Simulation summary

TiCrN2 (P-3m1) | PBEsol | unit cell volume (12 atoms): 106.6 Å³
BaAu₂GaGe (barium gold gallium germanide) (I-4m2, #119) | PET-MAD-S 1.6 (machine-learned potential) | unit cell volume (10 atoms): 231.3 Å³
HgSb₄S₈ (C2/c, #15) | PBE | unit cell volume: 2681 Å³ | number of formula units Z: 8
Li-Ir-Ni-Ga compound LiIrNiGa (Imm2, #44) | HSE06 | unit cell volume (8 atoms): 96.50 Å³